| Formula | Symmetry | Theory | Total spin moment per formula unit [μB] |
|---|---|---|---|
| Ti3AlO6 | P2/c | DFT (r2SCAN) | 0.00 |